First-principles data

* ZrCu2Zn (space group P63/mmc): r2SCAN unit cell volume 120.4 Å³, number of atoms in the cell 8
* B2Al3N3P2 (space group R3m): PET-OMAD-S (machine-learned potential) unit-cell volume (hexagonal axes, Z = 3) 334.7 Å³
* TaGe (space group F-43m): LDA cell volume 188.1 Å³, number of formula units Z 4, volume per atom 23.52 Å³
* HfCoSi (space group F-43m): PBEsol cell volume 187.1 Å³, number of atoms in the cell 12
* ordered Cs0.2K0.8H (space group C2/m): PET-OMAD-S+D3(BJ) (machine-learned potential) volume of the unit cell (20 atoms) 441.7 Å³, volume per atom 22.08 Å³
* Sc4PtAu2Zn (space group R-3m): r2SCAN unit-cell volume (hexagonal axes) 450.7 Å³, number of atoms in the cell 24
* InAlP2 (space group F-43m): SevenNet-l3i5 (machine-learned potential) cell volume 1502 Å³, number of formula units Z 16
* chalcopyrite CdGeP2: optB86b-vdW cell volume (16 atoms) 361.6 Å³
* SrPtGa2 (space group R-3m): HISS unit cell volume (hexagonal axes, Z = 3) 268.3 Å³, volume per atom 22.36 Å³
* Y3As2Bi (space group P-3m1): r2SCAN cell volume V (12 atoms) 321.4 Å³, volume per atom 26.78 Å³
* RuAsP (space group P2/m): r2SCAN unit-cell volume 94.32 Å³, number of atoms in the cell 6
* Cu16Cd7PtO32 (space group I-4): r2SCAN+U cell volume V 1188 Å³, number of formula units Z 2, volume per atom 10.61 Å³
* Zn3CdP8 (space group P1): PBEsol unit-cell volume 241.7 Å³, number of atoms in the cell 12
* La3Ga (space group I4/mmm): BEEF-vdW unit-cell volume (8 atoms) 244.4 Å³
* Ca6PdSb2Au3 (space group Immm): r2SCAN unit cell volume 607.2 Å³, number of formula units Z 2, volume per atom 25.30 Å³
* Sm2GeO5 (space group Pnma): r2SCAN cell volume V 445.4 Å³, number of atoms in the cell 32
* MgIr2Ge (space group Fm-3m): r2SCAN conventional cell volume 225.6 Å³, number of formula units Z 4
* 2H-SnS2 (space group P-3m1): PET-OMat-S+D3(BJ) (machine-learned potential) unit cell volume (3 atoms) 67.82 Å³, volume per atom 22.61 Å³
* Rb4MoSe2S2 (space group Cmm2): PBE unit cell volume (18 atoms) 656.2 Å³
* Ca2TiSnO6 (space group P4/mmm): MACE-MPA-0 (machine-learned potential) unit cell volume (10 atoms) 126.1 Å³, volume per atom 12.61 Å³
* Pd3Au2Sn (space group P2/m): r2SCAN volume of the conventional unit cell 99.59 Å³, number of atoms in the cell 6
* YZrCu2 (space group Amm2): r2SCAN volume of the conventional unit cell (Z = 2) 154.6 Å³, volume per atom 19.32 Å³
* HoRh (space group Pm-3m): BEEF-vdW conventional cell volume (2 atoms) 40.08 Å³
* NaAc2FeSe6 (space group Fm-3m): r2SCAN+rVV10 volume of the conventional unit cell (40 atoms) 987.8 Å³